First-principles data

AlGa4N5 (I4/m) by PET-OMAD-S+D3(BJ) (machine-learned potential) -> unit cell volume 180.3 Å³, number of atoms in the cell 20, volume per atom 9.014 Å³
Co3Mo (P-6m2, no. 187) by EAM (force field) -> cell volume V (4 atoms) 50.22 Å³